Simulation summary

* FeAsO4 (space group Pmn21, No. 31), (1 0 0) slab, 11.6 Å film: r2SCAN meta-GGA (remark: not the ground state) mean distance to the nearest neighbour 1.737 Å, distance between the film's outermost nuclei 11.20 Å, shortest distance between two atoms 1.670 Å
* ZnBr3 (space group C2), on the lattice of CdBr3: DFT (PBEsol) mean distance to the nearest neighbour 2.430 Å, mean distance from the Zn site to its 4 nearest neighbours 2.417 Å
* Al6PAs2Sb3 (space group P1), on the lattice of Ga6PAs2Sb3: r2SCAN meta-GGA mean distance to the nearest neighbour 2.480 Å, mean distance from the Al site to its 4 nearest neighbours 2.545 Å
* CoPSe (space group P21/c, No. 14), (1 0 0) slab, 11.1 Å film: r2SCAN meta-GGA mean distance to the nearest neighbour 2.229 Å, distance between the film's outermost nuclei 9.394 Å, shortest distance between two atoms 2.126 Å
* Cd4SnO5 (space group I4, No. 79), on the lattice of Cd4ZnO5: r2SCAN meta-GGA mean distance to the nearest neighbour 2.220 Å, mean distance from the Sn site to its 5 nearest neighbours 2.283 Å
* HgZnS2 (space group Pmc21), (010) surface, 6.9 Å film: HSE06 hybrid DFT mean distance to the nearest neighbour 2.375 Å, distance between the film's outermost nuclei 4.864 Å, shortest distance between two atoms 2.348 Å
* ordered Mg0.25Cd0.25Zn0.5O (space group R3m, No. 160), +3% biaxial strain in the (11-20) plane, other dimensions held: r2SCAN meta-GGA mean distance to the nearest neighbour 2.027 Å, shortest distance from O to its first shell of neighbours 1.980 Å, longest distance from O to its first shell of neighbours 2.264 Å
* Al2GeSe (space group I-42d, No. 122), on the lattice of Al2GeS: r2SCAN meta-GGA mean distance to the nearest neighbour 2.398 Å, mean distance from the Se site to its 4 nearest neighbours 2.476 Å
* Hf6AlGaN (space group F-43m, No. 216), on the lattice of Hf6InGaN: r2SCAN meta-GGA mean distance to the nearest neighbour 2.430 Å, mean distance from the Al site to its 12 nearest neighbours 3.104 Å
* PdNiTe4 (space group P2/m), +4.5% shear strain between [001] and [010]: r2SCAN+D3(BJ) mean distance to the nearest neighbour 2.603 Å, shortest distance from Pd to its first shell of neighbours 2.673 Å, longest distance from Pd to its first shell of neighbours 2.710 Å
* ZrMoN (space group P4/nmm, No. 129), +1% uniaxial strain along [110], other dimensions held: r2SCAN meta-GGA mean distance to the nearest neighbour 2.220 Å, shortest distance from Mo to its first shell of neighbours 2.193 Å, longest distance from Mo to its first shell of neighbours 2.193 Å
* Ca3AgGa3Sn2 (space group P-62m, No. 189), (10-10) slab, 12.5 Å film: r2SCAN meta-GGA mean distance to the nearest neighbour 2.867 Å, distance between the film's outermost nuclei 11.24 Å, shortest distance between two atoms 2.765 Å